Crystal  Symmetry  Theory  Result
orthorhombic Pd3Nb2Se8  Pbam, No. 55  DFT-r2SCAN  unit cell volume 609.4 Å³; number of formula units Z 2
wurtzite aluminum nitride  -  DFT-PBEsol  volume of the conventional unit cell 41.90 Å³; number of atoms in the cell 4; volume per atom 10.47 Å³
tetragonal Mn2WCs2As4  P42/nnm, No. 134  r2SCAN+rVV10  volume of the conventional unit cell (Z = 2) 529.4 Å³
trigonal YCa2S3  P-3m1, No. 164  DFT-PBEsol  unit cell volume (Z = 1) 128.7 Å³; volume per atom 21.45 Å³